When H₂SSc₂ in P3̄m1 is calculated with r²SCAN, the conventional cell volume (5 atoms) is 62.25 Å³.
When hexagonal perovskite cesium magnesium chloride is calculated with r²SCAN, the conventional cell volume is 285.8 Å³ and the number of atoms in the cell is 10.
When Hf₃Mn₂Ir intermetallic in P4/mmm is calculated with r²SCAN, the conventional cell volume is 96.96 Å³ and the number of formula units Z is 1.
When Co₂OTe in P3m1 is calculated with GGA-PBEsol, the conventional cell volume is 58.68 Å³ and the number of atoms in the cell is 4.
We ran r2SCAN+U on BaFeO₈P₂ in C2/m and found that its conventional cell volume (24 atoms) is 323.8 Å³.
When AgBr₂ClCs₄ in P2/m is calculated with r2SCAN+rVV10, the conventional cell volume is 372.9 Å³ and the number of atoms in the cell is 8.
When C₁₁Mn₂N₄Si₁₃ in Cmc2₁ is calculated with r²SCAN, the conventional cell volume is 1250 Å³, the number of atoms in the cell is 120 and the volume per atom is 10.42 Å³.
When TiPdNiGa intermetallic in F4̄3m is calculated with GGA-PBEsol, the conventional cell volume is 217.1 Å³, the number of formula units Z is 4 and the volume per atom is 13.57 Å³.
We ran r2SCAN+rVV10 on TaNiCo₃Cu intermetallic in R3m and found that its conventional cell volume (hexagonal axes, 18 atoms) is 214.1 Å³ and its volume per atom is 11.89 Å³.
We ran HSE on ordered SrPdMnSi₀.₅Ge₁.₅ in C2 (remark: doubtful) and found that its conventional cell volume is 399.6 Å³ and its number of atoms in the cell is 20.
We ran GGA-PBEsol on Ge₃SiWZr in C2 and found that its conventional cell volume (Z = 2) is 190.0 Å³ and its volume per atom is 15.83 Å³.
When GaB2P2Sb in P3m1 is calculated with GGA-PBEsol, the conventional cell volume (6 atoms) is 98.52 Å³.
When InGaCdO4 in R3m is calculated with GGA-PBEsol, the conventional cell volume (hexagonal axes) is 268.7 Å³ and the number of atoms in the cell is 21.
When In₂N₃Sb₃Sc₄ in P3m1 is calculated with r2SCAN+rVV10, the conventional cell volume (12 atoms) is 256.9 Å³ and the volume per atom is 21.40 Å³.
When hafnium zirconium vanadium nitride (HfZr₂VN₄) in I4/mmm is calculated with PET-OMat-S (machine-learned potential) (remark: not the ground state), the conventional cell volume (Z = 2) is 182.4 Å³.
We ran r²SCAN on MnCoIrGe in R-3m and found that its conventional cell volume (hexagonal axes, Z = 6) is 309.8 Å³ and its volume per atom is 12.91 Å³.
When thallium copper actinium fluoride (Tl₂Cu₃AcF₁₂) in R3̄m is calculated with r²SCAN, the conventional cell volume (hexagonal axes) is 805.1 Å³ and the number of formula units Z is 3.
When La₂LiO₂S₄Ta in P1 is calculated with MACE-MPA-0 (machine-learned potential), the conventional cell volume is 205.4 Å³ and the number of atoms in the cell is 10.
We ran GGA-PBEsol on ScTaO₄ (scandium tantalate) in I4̄m2 and found that its conventional cell volume (12 atoms) is 157.4 Å³.
When Al3GaTe10 in P1 is calculated with HSE06+D3, the conventional cell volume is 460.6 Å³, the number of formula units Z is 1 and the volume per atom is 32.90 Å³.
When CaMgMoO₆Sr in F4̄3m is calculated with HSE, the conventional cell volume is 478.6 Å³ and the number of atoms in the cell is 40.
When InGaAlN3 in Imm2 is calculated with GGA-PBEsol, the conventional cell volume (12 atoms) is 147.6 Å³ and the volume per atom is 12.30 Å³.
When potassium cerium magnesium sulfide (K₃Ce₂MgS₆) in C2/m is calculated with r2SCAN+rVV10, the conventional cell volume is 619.0 Å³ and the number of atoms in the cell is 24.
We ran r²SCAN on C54 titanium disilicide in Fddd and found that its conventional cell volume is 335.3 Å³ and its number of formula units Z is 8.